DFT results

CaFe2O4-type MgAl2O4 / DFT (PBEsol) / PBEsol orientation-averaged coefficient of linear thermal expansion α at room temperature in the full quasiharmonic approximation: 9.7 ppm/K / absolute ratio of negative- to positive-Grüneisen mode contributions to thermal expansion at room temperature (PBEsol): 0.00 % [experimental value: MgAl2O4 (spinel, Fd-3m): linear thermal expansion coefficient 7.6 10⁻⁶/K]